DFT results

K4Y3ScS8 (space group No. 166); r2SCAN+rVV10; effective mass of holes in the a–b plane 0.62 mₑ; m*h,∥c 3.8 mₑ
NaMnCrCl6 (space group P-31c); r2SCAN+U; effective mass of holes in the a–b plane 6.9 mₑ; m*h,∥c 10 mₑ
Ba2AcNpO6 (space group P21/c); r2SCAN meta-GGA; hole effective mass mh* at 20° from the (100) normal 13 mₑ; hole eff. mass (b direction) 14 mₑ
Cr5Ga (space group Cmmm); r2SCAN meta-GGA; m*h,∥c 0.62 mₑ; hole effective mass along the a axis 0.77 mₑ; hole eff. mass (b direction) 12 mₑ